Formula, Symmetry, Method, Remark, Result
tetragonal InTaNi2, P4/mmm, mBEEF, -, cell volume V 59.05 Å³; number of formula units Z 1; volume per atom 14.76 Å³
orthorhombic PbSiGe2, Pmm2, PET-OMAD-S (machine-learned potential), -, conventional cell volume 104.1 Å³; number of atoms in the cell 4
tetragonal Li2Ru2Ge2B, I4/mmm, DFT (r2SCAN), -, cell volume V 218.7 Å³; number of formula units Z 2
orthorhombic TaCoCu2, Pmmn, SevenNet-0 (machine-learned potential), doubtful: it relaxed to a cell whose proportions differ from the given one's by over 8%, volume of the conventional unit cell (Z = 2) 101.9 Å³
alpha-cristobalite SiO2, P41212, BKS (force field), -, unit-cell volume 158.1 Å³; number of formula units Z 4; volume per atom 13.18 Å³
orthorhombic Eu4LuSn3S12, Pmc21, DFT (r2SCAN), -, unit cell volume 906.8 Å³; number of atoms in the cell 40
cubic Ti6IrBi, Pm-3, hybrid DFT (HSE06), -, volume of the unit cell 134.5 Å³; number of formula units Z 1
tetragonal Co2IrAl3, P4/mmm, DFT-PBEsol, -, cell volume (6 atoms) 72.04 Å³
triclinic Pb2ZnSnSe2Te2, P-1, DFT-PBEsol, -, unit cell volume (16 atoms) 444.0 Å³; volume per atom 27.75 Å³
orthorhombic Ta3Cr2NiSi3, Amm2, DFT-PBE, -, unit cell volume 250.2 Å³; number of formula units Z 2
rock-salt CaO, Fm-3m, rigid-ion Morse (force field), -, unit cell volume (Z = 4) 108.9 Å³
tetragonal YAu8, I4/mmm, DFT (r2SCAN), -, unit cell volume (18 atoms) 333.9 Å³